Calculated properties

Formula, Symmetry, Theory, Intensity of the strongest IR band in the 770–1250 cm⁻¹ region relative to the total IR intensity at all frequencies [%], Maximum IR mode intensity (770–1250 cm⁻¹) [km/mol per formula unit], Volume-normalised total infrared band strength in the range 770–1250 cm⁻¹ [km/mol per Å³]
YSiB3O8, No. 14, r2SCAN, 10, 1302, 75.76